First-principles data

monoclinic RuAsPo [#14]
functional: DFT-r2SCAN
distance to the convex hull: 0.0 meV/atom
cohesive energy (E_coh): 4.09 eV per atom
mass density: 10.04 g/cm3
formation energy per atom including spin-orbit coupling: -0.243 eV per atom

Ra3Si6O9N4 [P3]
functional: DFT-r2SCAN
distance to the convex hull: 0.0 meV/atom
cohesive energy (E_coh): 6.10 eV per atom
mass density: 5.39 g/cm3
formation energy per atom including spin-orbit coupling: -2.593 eV per atom

rhombohedral MnCd4S5 [#160]
functional: r2SCAN+rVV10
distance to the convex hull: 13 meV/atom
cohesive energy (E_coh): 3.25 eV per atom
mass density: 4.55 g/cm3

LaIn2GaI6 [R3]
functional: r2SCAN+rVV10
distance to the convex hull: 103 meV/atom
cohesive energy (E_coh): 3.03 eV per atom
mass density: 4.51 g/cm3
formation energy per atom including spin-orbit coupling: -0.882 eV per atom

monoclinic DyTb2K3Se6 [#12]
functional: r2SCAN+rVV10
remark: 4f levels left out
distance to the convex hull: 0.0 meV/atom
mass density: 5.19 g/cm3

triclinic C14H12F2N6O2S [#2]
functional: r2SCAN+rVV10
distance to the convex hull: 321 meV/atom
cohesive energy (E_coh): 4.92 eV per atom
mass density: 1.67 g/cm3

monoclinic AuBiOSe [#4]
functional: DFT-r2SCAN
distance to the convex hull: 78 meV/atom
cohesive energy (E_coh): 3.38 eV per atom
mass density: 9.20 g/cm3
formation energy per atom including spin-orbit coupling: -0.498 eV per atom

rhombohedral InFeZn3O6 [#160]
functional: r2SCAN+U
distance to the convex hull: 10 meV/atom
mass density: 5.88 g/cm3

triclinic Sn2AgTlCl6 [#1]
functional: r2SCAN+rVV10
distance to the convex hull: 55 meV/atom
cohesive energy (E_coh): 3.12 eV per atom
mass density: 4.54 g/cm3
formation energy per atom including spin-orbit coupling: -1.058 eV per atom

MgBeS2 [I-42d]
functional: DFT-r2SCAN
distance to the convex hull: 63 meV/atom
cohesive energy (E_coh): 4.24 eV per atom
mass density: 2.23 g/cm3

tetragonal YSrSe2F [#129]
functional: DFT-r2SCAN
distance to the convex hull: 93 meV/atom
cohesive energy (E_coh): 5.17 eV per atom
mass density: 4.83 g/cm3

Re2SCl8 [C2/m]
functional: r2SCAN+rVV10
distance to the convex hull: 82 meV/atom
cohesive energy (E_coh): 3.43 eV per atom
mass density: 3.87 g/cm3
formation energy per atom including spin-orbit coupling: -0.739 eV per atom

triclinic lanthanum borate (LaBO3) [#2]
functional: DFT-r2SCAN
distance to the convex hull: 19 meV/atom
cohesive energy (E_coh): 7.05 eV per atom
mass density: 5.02 g/cm3
experimental value: LaBO3 (high-temperature monoclinic, P21/m): density = 5.06 g/cm³ (directly measured density)

triclinic MgH2P2O6·4H2O [#2]
functional: r2SCAN+rVV10
distance to the convex hull: 37 meV/atom
cohesive energy (E_coh): 4.22 eV per atom
mass density: 2.05 g/cm3

rhombohedral sodium hexachloropalladate(IV) (Na2PdCl6) [#148]
functional: r2SCAN+rVV10
distance to the convex hull: 12 meV/atom
cohesive energy (E_coh): 2.93 eV per atom
mass density: 2.95 g/cm3

triclinic C28H22Cl2CuN6O2S2 [#2]
functional: r2SCAN+rVV10
distance to the convex hull: 239 meV/atom
cohesive energy (E_coh): 5.09 eV per atom
mass density: 1.70 g/cm3